Calculated properties

HSE06 predicts that Zr3C2Si (P63/mmc) has a unit cell volume (12 atoms) of 180.1 Å³.
GGA-PBEsol predicts that Hg₂SeTe₅Zn₄ (P3m1, trigonal) has a unit cell volume of 349.1 Å³, a number of atoms in the cell of 12 and a volume per atom of 29.10 Å³.
r²SCAN predicts that CaMnAsH (R-3m) has a unit cell volume (hexagonal axes) of 451.4 Å³ and a number of atoms in the cell of 24.
MACE-MPA-0 (machine-learned potential) predicts that intermetallic Ta₂Nb₅Co₆ (R-3m, rhombohedral) has a unit cell volume (hexagonal axes, 39 atoms) of 563.6 Å³.
HSE06 predicts that intermetallic LuAg₂Al (Fm-3m, cubic) has a unit cell volume of 307.0 Å³, a number of formula units Z of 4 and a volume per atom of 19.19 Å³.
HSE06 predicts that NbPt2Zn3 (P4/mmm) has a unit cell volume (Z = 1) of 89.22 Å³.
r2SCANh gives sodium thorium tantalum oxide (NaThTaO₅) (P4/nmm, tetragonal) a unit cell volume (Z = 2) of 273.1 Å³.
GGA-PBE predicts that hafnium aluminum carbide (Hf₂Al₃C₄) (P6₃/mmc, hexagonal) has a unit cell volume (Z = 2) of 213.9 Å³.
GGA-PBEsol gives rutile HfO2 (P42/mnm) a unit cell volume (6 atoms) of 74.02 Å³.
MACE-MPA-0 (machine-learned potential) predicts that thorium copper antimonide (ThCu₂Sb₂) (P-3m1, trigonal) has a unit cell volume (Z = 1) of 118.6 Å³.
r²SCAN predicts that intermetallic TaNbPt₄ (P-3m1, trigonal) has a unit cell volume of 197.6 Å³ and a number of atoms in the cell of 12.
r²SCAN predicts that scandium titanium nitride (Sc₆Ti₂N₇) (Fm-3m, cubic) has a unit cell volume (Z = 4) of 693.0 Å³.
r2SCAN+U gives lithium nickel vanadate (C2/c, monoclinic) a unit cell volume (Z = 8) of 549.9 Å³.
PET-MAD-S 1.6 (machine-learned potential) gives Al₂In₂S₅Se (C2, monoclinic) a unit cell volume (20 atoms) of 405.5 Å³.
vdW-DF3-opt2 gives zirconium tin telluride (ZrSnTe₄) (Cmc2₁, orthorhombic) a unit cell volume of 752.2 Å³ and a number of formula units Z of 4.
rev-vdW-DF2 gives lead metasilicate (Pmmn, orthorhombic) a unit cell volume (10 atoms) of 140.5 Å³.
r²SCAN gives orthorhombic perovskite SZO (Pnma, orthorhombic) a unit cell volume (20 atoms) of 277.8 Å³ and a volume per atom of 13.89 Å³.
optPBE-vdW gives intermetallic NiSn₄ (Fmmm, orthorhombic) a unit cell volume (20 atoms) of 498.8 Å³.
r²SCAN gives cesium copper sulfide (CsCu₄S₃) (P4/mmm, tetragonal) a unit cell volume (8 atoms) of 151.0 Å³.
CAM-B3LYP predicts that Ge₂LuNbO₈ (I-4, tetragonal) has a unit cell volume (24 atoms) of 249.9 Å³ and a volume per atom of 10.41 Å³.
HISS predicts that Al₄GeLa₂SiZn₂ (Amm2, orthorhombic) has a unit cell volume (20 atoms) of 392.2 Å³ and a volume per atom of 19.61 Å³.
r²SCAN predicts that Ag₂AlBSe₄ (I-4, tetragonal) has a unit cell volume (16 atoms) of 349.5 Å³.
MACE-MPA-0 (machine-learned potential) gives ZrScFe7 (Cm) a unit cell volume (Z = 2) of 250.1 Å³ and a volume per atom of 13.89 Å³.
r²SCAN gives Al₇O₂₃P₅ (C2, monoclinic) a unit cell volume (70 atoms) of 897.4 Å³.
HISS predicts that tantalum iridium ruthenium silicide (Ta₂IrRu₅Si₄) (I4/mmm, tetragonal) has a unit cell volume of 317.5 Å³, a number of formula units Z of 2 and a volume per atom of 13.23 Å³.
rSCAN predicts that OPTiY (P4/nmm, tetragonal) has a unit cell volume of 133.2 Å³, a number of formula units Z of 2 and a volume per atom of 16.66 Å³.
r2SCAN+rVV10 gives ilmenite-type NiMnO3 (R-3) a unit cell volume (hexagonal axes) of 276.3 Å³ and a number of atoms in the cell of 30.
GGA-PBEsol predicts that scandium gallium nitride (Sc₃GaN) (Pm-3m, cubic) has a unit cell volume of 81.49 Å³ and a number of atoms in the cell of 5.
r2SCAN+rVV10 gives CHf₂N₄ (P-3m1, trigonal) a unit cell volume of 85.33 Å³, a number of atoms in the cell of 7 and a volume per atom of 12.19 Å³.
MACE-MPA-0 (machine-learned potential) gives BaMnPBi (I4/mmm) (remark: not the ground state) a unit cell volume of 433.1 Å³, a number of atoms in the cell of 16 and a volume per atom of 27.07 Å³.
PET-OMat-S (machine-learned potential) predicts that intermetallic Cu₂AgSn (P-6m2, hexagonal) has a unit cell volume (4 atoms) of 73.14 Å³.
LDA predicts that MgZnPI (Pmm2) has a unit cell volume of 107.3 Å³, a number of atoms in the cell of 4 and a volume per atom of 26.83 Å³.